rigid-ion Morse (force field) gives SnTiBa2O6 [#225] a unit cell volume of 536.0 Å³, a number of atoms in the cell of 40 and a volume per atom of 13.40 Å³.

PBEsol predicts that Li5HBr3F [#8] has a unit cell volume of 373.8 Å³, a number of formula units Z of 2 and a volume per atom of 18.69 Å³.

Vashishta (force field) predicts that high tridymite (SiO2) has a unit cell volume (12 atoms) of 205.7 Å³.

r2SCAN predicts that YBeSi [I-4m2] has a unit cell volume of 210.5 Å³ and a number of atoms in the cell of 12.

r2SCAN predicts that CuIr2Sr2Si3 [#38] has a unit cell volume of 302.2 Å³, a number of atoms in the cell of 16 and a volume per atom of 18.89 Å³.

r2SCAN predicts that Al3GaCo3 [#166] has a unit cell volume (hexagonal axes) of 269.2 Å³, a number of atoms in the cell of 21 and a volume per atom of 12.82 Å³.

r2SCAN gives K2AlSiB6 [R3m] a unit cell volume (hexagonal axes) of 420.3 Å³, a number of atoms in the cell of 30 and a volume per atom of 14.01 Å³.

r2SCAN predicts that TiMoCSi [R3m] has a unit cell volume (hexagonal axes, 12 atoms) of 156.7 Å³.

rev-vdW-DF2 gives Zr6CuN3 [#162] a unit cell volume of 160.8 Å³ and a number of formula units Z of 1.

r2SCAN+rVV10 gives YbOCl [#129] a unit cell volume of 96.18 Å³ and a number of formula units Z of 2.

r2SCAN predicts that Au9Mg [#10] has a unit cell volume of 175.3 Å³ and a number of formula units Z of 1.

LDA gives Bi2O3 [#224] a unit cell volume of 164.0 Å³, a number of formula units Z of 2 and a volume per atom of 16.40 Å³.